DFT results

When tetragonal Zr5Ni3 (space group P4/mmm, No. 123) is calculated with PET-OMat-S (machine-learned potential), the lowest optical phonon at the zone centre (negative if imaginary) is 46.86 cm⁻¹. We ran r2SCAN on NaMg2V3O10 (space group P-1) and found that its electronic permittivity is 3.47, its ionic permittivity is 4.98, its refractive index is 1.86, its birefringence is 0.130, its reflectance below the gap is 0.091 and its electronic polarisability is 21.6 Å³ per formula unit. We ran PBEsol on orthorhombic In3Al2As4Sb (space group Imm2, No. 44) and found that its shear modulus (Hill average) is 29.00 GPa, its Young's modulus (Hill average) is 74.62 GPa, its Poisson's ratio (Hill average) is 0.286, its Vickers hardness (empirical estimate) is 4.379 GPa and its longitudinal speed of sound in a polycrystal is 4.392 km/s. When trigonal AlSiS3 (space group P-31m, No. 162) is calculated with r2SCAN+rVV10, the calculated least direct gap is 2.65 eV. We ran r2SCAN on tetragonal NbNi6Al (space group P4/mmm, No. 123) and found that its shear modulus is 109 GPa, its Young's modulus is 280 GPa, its Poisson ratio is 0.28, its density is 8.54 g/cm³, its hydrostatic bulk modulus is 216 GPa and its universal anisotropy index is 0.57. We ran r2SCAN on orthorhombic ZrVP (space group Pnma, No. 62) and found that its quadrupole coupling size (V) is 3.40 MHz, its highest NQR line (V) is 0.728 MHz, its field gradient Vzz (P) is -1.16 ×10²¹ V/m² and its field gradient's asymmetry (P) is 0.38. When cubic Pt6In2B (space group Fm-3m, No. 225) is calculated with r2SCAN, the nearest neighbours (Pt–B) is 2.10 Å and the nearest neighbours (Pt–In) is 2.91 Å. We ran r2SCAN+rVV10 on orthorhombic Ca3Hf2O7 (space group Ccce, No. 68) and found that its net moment is 0.0 μB/atom.